Fe2Co4AlGe in Amm2 | r2SCAN meta-GGA | conventional cell volume (16 atoms): 183.8 Å³ | volume per atom: 11.49 Å³
RhNi2Cu2Al5 in P4mm | r2SCAN meta-GGA | unit cell volume: 125.1 Å³ | number of atoms in the cell: 10
P2Te3 in Pnma | MACE-MPA-0 (machine-learned potential) | volume of the unit cell (20 atoms): 607.0 Å³ | volume per atom: 30.35 Å³
InAuS3 in C2/c | DFT (PBE) | cell volume (Z = 4): 461.0 Å³ | volume per atom: 23.05 Å³